Sb<sub>2</sub>Te(0001) covered by CuAl(001) / r2SCAN+rVV10 / work of separation: 1.12 J/m² / shortest distance across: 2.46 Å / contact potential: 0.10 eV